First-principles data

| compound | symmetry | case | functional | Sommerfeld coefficient γ [mJ/(mol K²)] |
|---|---|---|---|---|
| trigonal NbTiMoS6 | P3m1, #156 | - | PBEsol+DMFT | 7.137 |
| tetragonal LaFe2Ga2 | I4/mmm, #139 | - | PBEsol+DMFT | 158.40 |
| orthorhombic SrPd2B2 | Fddd, #70 | - | PBEsol+DMFT | 5.520 |
| monoclinic Ta2CrTiMn2 | C2/m, #12 | on the lattice of Ta2CrMn2Co | PBEsol+DMFT | 20.418 |
| tetragonal La2Rh4CuNiB2 | I4/mmm, #139 | - | PBEsol+DMFT | 16.65 |
| trigonal LaZrPd2Ge2 | P-3m1, #164 | - | PBEsol+DMFT | 7.170 |
| Hf2Co7 | C2/m | - | PBEsol+DMFT | 96.39 |
| trigonal ZrTaNb | P3m1, #156 | - | PBEsol+DMFT | 11.046 |
| orthorhombic Cu2PbS2Te | Imm2, #44 | at 1 GPa | PBEsol+DMFT | 11.514 |
| tetragonal V7Pd9 | I4/mmm, #139 | - | PBEsol+DMFT | 67.92 |
| Pd2In | Pnma | (001) surface, 12.4 Å film | PBEsol+DMFT | 2.247 |
| hexagonal Sr2NiCuSb2 | P-6m2, #187 | - | PBEsol+DMFT | 15.696 |